Crystal  Space group  Method  Result
famatinite-type Cu3SbSe4  -  PET-OMAD-S (machine-learned potential)  unit cell volume 353.9 Å³; number of formula units Z 2; volume per atom 22.12 Å³
GaRbBr3  C2/m  PET-OMat-S (machine-learned potential)  conventional cell volume (Z = 4) 806.7 Å³; volume per atom 40.33 Å³